Simulation summary

Crystal	Functional	Result
La2O2Te(101) covered by MoSi2(001), fit 2	r2SCAN+rVV10	shortest interfacial contact distance 2.57 angstrom; interface dipole potential step ΔV 1.94 eV
cubic PbTiO3(100) covered by Ti3AlC2(0001)	r2SCAN+rVV10	shortest interfacial contact distance 2.03 angstrom; interface dipole potential step ΔV 1.00 eV
Sc2S3(001) covered by Nb(110)	r2SCAN+rVV10	shortest interfacial contact distance 2.52 angstrom; interface dipole potential step ΔV 0.38 eV
TiSi2(001) (Fddd) covered by Zr5Al3C(0001)	r2SCAN+rVV10	shortest interfacial contact distance 1.84 angstrom
PbSe(100) covered by HoRh(110)	r2SCAN+rVV10	shortest interfacial contact distance 2.56 angstrom
hexagonal CdS(10-10) covered by Hf3Al3C5(0001)	r2SCAN+rVV10	shortest interfacial contact distance 2.30 angstrom; interface dipole potential step ΔV -1.18 eV
tetragonal BaTiO3(100) covered by CuSe2(101)	r2SCAN+rVV10	shortest interfacial contact distance 2.73 angstrom; interface dipole potential step ΔV -0.21 eV
Fd-3m PrPt2(110) on F-43m ZnS(110)	r2SCAN+rVV10	shortest interfacial contact distance 2.44 angstrom; interface dipole potential step ΔV -0.83 eV